{"compound": "ZnPdSr2N", "space_group": "P4/mmm", "method": "HSE06", "lowest optical phonon at the zone centre (negative if imaginary) [cm⁻¹]": 43.85}
{"compound": "ordered Ga0.75Al0.25P0.5Sb0.5", "space_group": "Cmm2", "system": "uniaxial strain ∥ [001]: +4.5%, transverse dimensions constant", "method": "r2SCAN", "lowest optical phonon at the zone centre (negative if imaginary) [cm⁻¹]": 74.63}
{"compound": "zinc blende InAs", "space_group": "F-43m", "method": "r²SCAN+rVV10", "mean on site force constant (In) [N/m]": 130, "mean on site force constant (As) [N/m]": 152}
{"compound": "LiAsSe2", "space_group": "Cc", "system": "point defect v_Se, position 4a, x/a = 0.01, y/b = 0.26, z/c = 0.52", "method": "r²SCAN with HSE06 band edges", "remark": "further charges may be stable", "unpaired electrons (charge +2)": 0.00, "unpaired electrons (charge +1)": 1, "unpaired electrons (charge 0)": 0.00}